First-principles data

Within PET-MAD-S 1.6 (machine-learned potential), tetragonal Nb2CN (space group P4/mmm) is found to have a cell volume V of 44.39 Å³ and a number of formula units Z of 1. orthorhombic In2Al2NPAs2 (space group Pmm2) was studied in r2SCAN, where its conventional cell volume (Z = 1) equals 168.1 Å³ and its volume per atom equals 21.02 Å³. Within r2SCAN, Zr6Pb2C3H4 (space group R-3m) is found to have a volume of the conventional unit cell (hexagonal axes, Z = 3) of 640.4 Å³. Within LDA, orthorhombic ordered In0.75Ga0.25Sb0.5As0.5 (space group Amm2) is found to have a unit cell volume of 492.7 Å³ and a number of atoms in the cell of 16. Within r2SCAN, trigonal LiAlTe2O6 (space group P3m1) is found to have a unit cell volume of 132.2 Å³ and a number of atoms in the cell of 10. monoclinic BS2 (space group P21/c) was studied in r²SCAN+rVV10, where its unit cell volume equals 488.2 Å³, its number of formula units Z equals 8 and its volume per atom equals 20.34 Å³. monoclinic Ge4Se3S (space group Pc) was studied in rev-vdW-DF2, where its volume of the conventional unit cell equals 365.8 Å³ and its number of formula units Z equals 2. Zr8In (space group I4/mmm) was studied in r2SCAN, where its unit-cell volume equals 414.0 Å³ and its number of atoms in the cell equals 18. Within PBE, rhombohedral CdS (space group R3m) is found to have a conventional cell volume (hexagonal axes) of 1255 Å³, a number of formula units Z of 24 and a volume per atom of 26.14 Å³. orthorhombic Al6Ni5Co (space group Cmmm) was studied in r2SCAN, where its volume of the unit cell (24 atoms) equals 281.8 Å³ and its volume per atom equals 11.74 Å³. rhombohedral Zn2Y2Te (space group R-3m) was studied in r2SCAN, where its volume of the conventional unit cell (hexagonal axes) equals 363.6 Å³ and its number of atoms in the cell equals 15. cubic Pb3SrS4 (space group Pm-3m) was studied in HSE06, where its unit cell volume equals 214.2 Å³ and its number of formula units Z equals 1.